Computed values

Crystal  Symmetry  Method  Result
Sr2CoP2O8  P21/c  r²SCAN+U  conventional cell volume 1055 Å³; number of atoms in the cell 78
Li2Ni6RhH9  P-31m  DFT (r2SCAN)  unit-cell volume 118.3 Å³; number of atoms in the cell 18
ReC  P-6m2  DFT (r2SCAN)  conventional cell volume 19.96 Å³; number of atoms in the cell 2
CdSrO2  P3121  DFT (r2SCAN)  cell volume V 214.8 Å³; number of formula units Z 3
Ca4S3Se  P4/mmm  PET-MAD-S 1.6 (machine-learned potential)  unit-cell volume 191.8 Å³; number of formula units Z 1
RuCaO3  I4/mcm  SevenNet-0 (machine-learned potential)  unit-cell volume (Z = 4) 236.8 Å³
MnFeSi8  Cmmm  PET-OMat-S (machine-learned potential)  volume of the unit cell (Z = 2) 290.3 Å³
NbTaY2O8  P2  DFT (PBEsol)  unit-cell volume 144.7 Å³; number of atoms in the cell 12